{"compound": "Mg2HfZrRh4", "space_group": "#123", "method": "r2SCAN meta-GGA", "energy above the hull (EAH) [meV per atom]": 1, "atomisation energy per atom [eV per atom]": 5.53, "DOS at EF [per eV per atom]": 0.22, "Sommerfeld constant without mass enhancement [mJ/(mol K²)]": 4.08, "density [g/cm3]": 9.48, "DFT+SOC formation energy [eV per atom]": -0.878}